1. Ti2Nb4Mo8AlAg (C2/m): GGA-PBEsol volume of the conventional unit cell 507.0 Å³, number of atoms in the cell 32
2. Nowotny–Juza lithium zinc nitride: revPBE unit-cell volume (12 atoms) 122.4 Å³
3. Ga2In2BN5 (Imm2): r²SCAN cell volume (20 atoms) 232.4 Å³
4. Sn4SSe3 (Pmmm): GGA-PBEsol volume of the unit cell 205.5 Å³, number of formula units Z 1
5. Bi2Sn3Sb6 (R3m): r²SCAN unit cell volume (hexagonal axes, Z = 3) 1024 Å³, volume per atom 31.02 Å³
6. BaAg2S2 (P-3m1): GGA-PBE unit cell volume (5 atoms) 122.7 Å³
7. RbAgGeF6 (P3m1): vdW-DF (remark: doubtful: it relaxed to a cell whose proportions differ from the given one's by over 8%) volume of the conventional unit cell (Z = 1) 146.3 Å³
8. In2SnTa2O6 (Cmcm): r²SCAN+rVV10 unit cell volume 717.2 Å³, number of atoms in the cell 44